Simulation summary

With DFT-LDA, we obtain for Fe7Pb (I4/mmm, No. 139) a unit cell volume of 190.3 Å³, a number of atoms in the cell of 16 and a volume per atom of 11.89 Å³.

Calculations on ZnBeSe2 (I-42d, No. 122) with DFT (PBEsol) yield a unit cell volume of 310.3 Å³ and a number of formula units Z of 4.

With DFT (r2SCAN), we obtain for Fe3CoB4 (Pm) a unit cell volume (8 atoms) of 63.76 Å³ and a volume per atom of 7.970 Å³.

With DFT (r2SCAN), we obtain for cubic spinel zinc silicate a unit cell volume of 539.8 Å³, a number of atoms in the cell of 56 and a volume per atom of 9.640 Å³.

With PBE+U, we obtain for FeVO4 (Cmcm) a unit cell volume (24 atoms) of 298.8 Å³.

With DFT (PBEsol), we obtain for Sc3Al2N5 (Immm, No. 71) a unit cell volume of 201.4 Å³ and a number of formula units Z of 2.

With r2SCAN+rVV10, we obtain for Ba6Pt2As (C2/m) a unit cell volume (Z = 2) of 841.9 Å³ and a volume per atom of 46.77 Å³.

With r2SCAN+rVV10, we obtain for NaLi2YP2 (P-3m1, No. 164) a unit cell volume of 104.6 Å³, a number of formula units Z of 1 and a volume per atom of 17.43 Å³.